Simulation summary

r2SCAN+rVV10 with HSE06 band edges predicts that Te on Hg's site in MgHg3Te4 (space group P-43m) (in the growth that favours it most) has a formation energy with the Fermi level at midgap of 1.57 eV.
r2SCAN with HSE06 band edges gives Sr at the Ag position in rhombohedral silver bismuth selenide (Δμ at the growth limit of lowest defect ΔH_f) (remark: further charges may be stable) a formation energy with the Fermi level at midgap of 0.49 eV.
r2SCAN+rVV10 with HSE06 band edges predicts that Co on Sn's site in SnTe (space group Pnma) (in the growth that favours it most) has a formation energy with the Fermi level at midgap of 1.43 eV.
r2SCAN with HSE06 band edges gives As on Sn's site in half-Heusler TaCoSn (space group F-43m) (in the growth that favours it most) (remark: further charges may be stable) a formation energy with the Fermi level at midgap of -0.31 eV.
r2SCAN with HSE06 band edges gives Sr vacancy in Sr3CaHf4O12 (space group Pm) (site 1b at 0.5 0.5 0.44, in the growth that favours it most) a formation energy with the Fermi level at midgap of 0.17 eV.
r2SCAN+rVV10 with HSE06 band edges predicts that Cr at the Ge position in BaAg2GeSe4 (space group No. 23) (Δμ at the growth limit of lowest defect ΔH_f) has a formation energy with the Fermi level at midgap of 0.53 eV.
r2SCAN with HSE06 band edges gives Cl at the O position in gallium iodate (space group No. 173) (6c position, (x, y, z) = (0.05, 0.22, 0.89), μ_i fixed by equilibrium with the crystal's decomposition products) a formation energy with the Fermi level at midgap of 2.29 eV.
r2SCAN with HSE06 band edges gives Be at the Al position in WZ aluminum arsenide (Δμ at the growth limit of lowest defect ΔH_f) a formation energy with the Fermi level at midgap of -0.12 eV.
r2SCAN with HSE06 band edges gives a Cs antisite on the Na site in CsNaTiO3 (space group No. 63) (Δμ at the growth limit of lowest defect ΔH_f) a formation energy with the Fermi level at midgap of 1.65 eV.
r2SCAN with HSE06 band edges gives La at the Ca position in double perovskite calcium magnesium tungstate (Δμ at the growth limit of lowest defect ΔH_f) (remark: further charges may be stable) a formation energy with the Fermi level at midgap of -1.45 eV.
r2SCAN+rVV10 with HSE06 band edges gives a Ca-site vacancy in CaZn2Sb2 (space group No. 164) (Δμ at the growth limit of lowest defect ΔH_f) a formation energy with the Fermi level at midgap of -0.03 eV.
r2SCAN with HSE06 band edges predicts that an Ag-site vacancy in silver orthosilicate (space group No. 86) (μ_i fixed by the host's decomposition phases) (remark: further charges may be stable) has a formation energy with the Fermi level at midgap of 1.04 eV.
r2SCAN+rVV10 with HSE06 band edges gives Te vacancy in CuHg2AlTe4 (space group Pmn21) (site 2a at 0 0.14 0.65, in the growth that favours it most) a formation energy with the Fermi level at midgap of 1.34 eV.
r2SCAN with HSE06 band edges predicts that Li at the Zn position in stannite CZTSe (Δμ at the growth limit of lowest defect ΔH_f) has a formation energy with the Fermi level at midgap of 0.33 eV.
r2SCAN with HSE06 band edges predicts that an As self-interstitial in CaCuAs (space group No. 194) (Δμ at the growth limit of lowest defect ΔH_f) (remark: further charges may be stable) has a formation energy with the Fermi level at midgap of 1.12 eV.
r2SCAN+rVV10 with HSE06 band edges gives Br at the Te position in digallium pentatelluride (space group No. 87) (8h position, fractional coordinates 0.19, 0.33, 0, optimal growth conditions for forming this defect) (remark: further charges may be stable) a formation energy with the Fermi level at midgap of 0.84 eV.
r2SCAN with HSE06 band edges predicts that La on Ga's site in La3GaO6 (space group Cmc21) (in the growth that favours it most) has a formation energy with the Fermi level at midgap of 1.45 eV.
r2SCAN+rVV10 with HSE06 band edges predicts that a H-site vacancy in Li2HPO3·H2O (space group No. 14) (position 4e, fractional coordinates 0.08, 0.74, 0.25, with the crystal's decomposition phases as atomic reservoirs) has a formation energy with the Fermi level at midgap of 1.56 eV.
r2SCAN+rVV10 with HSE06 band edges gives C on Sb's site in CdSnSbP (space group Cc) (in the growth that favours it most) a formation energy with the Fermi level at midgap of 3.14 eV.
r2SCAN with HSE06 band edges predicts that Al at the Mg position in ilmenite magnesium titanate (Δμ at the growth limit of lowest defect ΔH_f) (remark: further charges may be stable) has a formation energy with the Fermi level at midgap of -1.12 eV.
r2SCAN with HSE06 band edges gives a Zn-site vacancy in Bi2ZnZrO6 (space group No. 146) (Δμ at the growth limit of lowest defect ΔH_f) a formation energy with the Fermi level at midgap of 0.83 eV.
r2SCAN with HSE06 band edges gives Zr at the Y position in Y3GaS6 (space group No. 36) (4a site at x = 0, y = 0.1, z = 0, growth conditions giving the lowest defect formation energy) a formation energy with the Fermi level at midgap of 0.05 eV.
r2SCAN with HSE06 band edges predicts that Sr at the Ag position in Ag2MgSnS4 (space group No. 82) (2c position, (x, y, z) = (0, 0.5, 0.25), growth chemical potentials minimizing the defect's E_form) has a formation energy with the Fermi level at midgap of 0.91 eV.
r2SCAN+rVV10 with HSE06 band edges predicts that a Pb-site vacancy in lead sulfide (space group No. 63) (Δμ at the growth limit of lowest defect ΔH_f) (remark: further charges may be stable) has a formation energy with the Fermi level at midgap of 0.41 eV.
r2SCAN with HSE06 band edges predicts that Mg at the Ga position in ordered In0.25Ga1.75O3 (space group No. 2) (most favourable growth environment for this defect, position 2i, (x, y, z) = (0.28, 0.04, 0.04)) (remark: further charges may be stable) has a formation energy with the Fermi level at midgap of 1.11 eV.
r2SCAN+rVV10 with HSE06 band edges gives N at the S position in emplectite (BiCuS2) (4c position, (x, y, z) = (0.38, 0.25, 0.68), growth chemical potentials minimizing the defect's E_form) (remark: further charges may be stable) a formation energy with the Fermi level at midgap of 2.49 eV.
r2SCAN+rVV10 with HSE06 band edges predicts that N at the S position in platinum disulfide (space group No. 166) (Δμ at the growth limit of lowest defect ΔH_f) has a formation energy with the Fermi level at midgap of 3.80 eV.
r2SCAN+rVV10 with HSE06 band edges predicts that vanadium at the Mg position in ordered Mg0.2Cd0.8Se (space group No. 82) (Δμ at the growth limit of lowest defect ΔH_f) has a formation energy with the Fermi level at midgap of 0.49 eV.
r2SCAN with HSE06 band edges gives a Se self-interstitial in MgZn2Se3 (space group No. 9) (Δμ at the growth limit of lowest defect ΔH_f) (remark: further charges may be stable) a formation energy with the Fermi level at midgap of 1.97 eV.
r2SCAN with HSE06 band edges predicts that a Zr antisite on the Pt site in Ba2PtZrO6 (space group No. 225) (Δμ at the growth limit of lowest defect ΔH_f) has a formation energy with the Fermi level at midgap of -0.09 eV.
r2SCAN with HSE06 band edges gives N on O's site in PrInO3 (space group Pnma) (site 8d at 0.2 0.56 0.69, in the growth that favours it most) (remark: further charges may be stable) a formation energy with the Fermi level at midgap of 2.78 eV.
r2SCAN with HSE06 band edges predicts that Tb at the Ti position in titanium dioxide(B) (space group No. 12) (most favourable growth environment for this defect, position 4i, (x, y, z) = (0.1, 0, 0.21)) has a formation energy with the Fermi level at midgap of 1.98 eV.